CsMnP (P4/nmm), for T = 600 K | r²SCAN+rVV10 | median group velocity of heat-carrying phonons along the direction of highest thermal conductivity: 1.3 km s⁻¹ | median lifetime of heat-carrying phonons along the direction of highest thermal conductivity: 7.9 ps
CuGa2O4 (I4_1/amd) | r²SCAN+U | frequency of the lowest Γ-point optical mode: -35 cm⁻¹